DFT results

hexagonal LiBi (space group P63/mmc) was studied in SevenNet-l3i5 (machine-learned potential), where its energy per atom referenced to the P4/mmm structure equals 190.2 meV per atom.